Simulation summary

Compound; Symmetry; Theory; Fröhlich α (electron or hole, whichever is larger) with r2SCAN phonons
Al1 In1 S4 Zn1; I-4; r2SCAN's bands and phonons, by Fröhlich's formula; 1.4